Computed values

AlGa<sub>2</sub>In<sub>2</sub>As<sub>5</sub> in I-4m2 was studied in MS1, where its unit cell volume (20 atoms) equals 505.4 Å³.

Within MACE-MPA-0 (machine-learned potential), Cu<sub>2</sub>Mg<sub>2</sub>Ba<sub>3</sub>P<sub>4</sub> in P-3m1 is found to have a unit cell volume (Z = 1) of 266.4 Å³.

Within DFT-PBE, rock-salt TaC in Fm-3m is found to have a unit cell volume (8 atoms) of 88.43 Å³.

Within DFT-r2SCAN, NiHfSi<sub>3</sub> in Cmmm is found to have a unit cell volume of 293.8 Å³ and a number of formula units Z of 4.

Within optPBE-vdW, tetragonal YbSb₂O₄I in P4/mmm, no. 123 is found to have a unit cell volume (8 atoms) of 141.2 Å³ and a volume per atom of 17.65 Å³.

CoTi<sub>5</sub> in P4/mmm was studied in PET-OMat-S (machine-learned potential), where its unit cell volume equals 94.92 Å³, its number of formula units Z equals 1 and its volume per atom equals 15.82 Å³.

K4GaCr2F12 in I41md was studied in r2SCAN+U, where its unit cell volume equals 1095 Å³ and its number of atoms in the cell equals 76.

Within DFT-r2SCAN, Cu<sub>5</sub>Pt<sub>2</sub>Rh in I4/mmm is found to have a unit cell volume (Z = 2) of 205.5 Å³.

BaSr2H6 in Immm was studied in DFT-r2SCAN, where its unit cell volume equals 326.7 Å³ and its number of formula units Z equals 2.

Within DFT-PBEsol, Al3AsSb2 in P3m1 is found to have a unit cell volume (6 atoms) of 162.9 Å³.

PtSi<sub>2</sub> in Pnnm was studied in MS-B86bl, where its unit cell volume (Z = 2) equals 94.73 Å³.

Within PW91, PdAl2 in Fm-3m is found to have a unit cell volume (12 atoms) of 210.2 Å³.

PtCdF<sub>6</sub> in R-3 was studied in DFT-PBE, where its unit cell volume (hexagonal axes, 24 atoms) equals 361.2 Å³ and its volume per atom equals 15.05 Å³.

CaGe<sub>2</sub>F<sub>6</sub> in P4<sub>2</sub>/m was studied in DFT-PBE, where its unit cell volume (Z = 2) equals 466.0 Å³ and its volume per atom equals 25.89 Å³.

Cu<sub>2</sub>Pd<sub>6</sub>Fe in Fmmm was studied in DFT-PBEsol, where its unit cell volume (36 atoms) equals 489.3 Å³.

half-Heusler GaLiSi was studied in DFT-r2SCAN, where its unit cell volume equals 200.7 Å³ and its number of atoms in the cell equals 12.

Within DFT-r2SCAN, Zn<sub>5</sub>Cd<sub>2</sub>S<sub>4</sub>Se<sub>3</sub> in R3m is found to have a unit cell volume (hexagonal axes, 42 atoms) of 944.2 Å³.

Pd<sub>2</sub>YAs<sub>2</sub> in I4/mmm was studied in DFT-r2SCAN, where its unit cell volume equals 185.4 Å³ and its number of formula units Z equals 2.

Within PET-OMat-S (machine-learned potential), YAgTe<sub>2</sub> in R3m is found to have a unit cell volume (hexagonal axes) of 463.1 Å³, a number of atoms in the cell of 12 and a volume per atom of 38.59 Å³.

Within PET-OMat-S (machine-learned potential), Sc9Bi3C2N in P-3m1 is found to have a unit cell volume (Z = 1) of 283.1 Å³ and a volume per atom of 18.88 Å³.

Within DFT (LDA), GaAgSeTe in I2<sub>1</sub>2<sub>1</sub>2<sub>1</sub> is found to have a unit cell volume (Z = 4) of 416.9 Å³.

Within DFT-r2SCAN, Y6SbP4 in Cmcm is found to have a unit cell volume of 1096 Å³ and a number of formula units Z of 4.

GaCo<sub>2</sub>F<sub>7</sub> in C222<sub>1</sub> was studied in r2SCAN+U, where its unit cell volume equals 457.6 Å³ and its number of formula units Z equals 4.

AuMgRbS<sub>2</sub> in Cmme was studied in DFT-r2SCAN, where its unit cell volume equals 517.0 Å³ and its number of atoms in the cell equals 20.